compound & symmetry & functional & conventional cell volume (28 atoms) [Å³] \\
\hline
monoclinic Cd3SiAs3 & P2/c, monoclinic & r²SCAN+rVV10 & 698.6 \\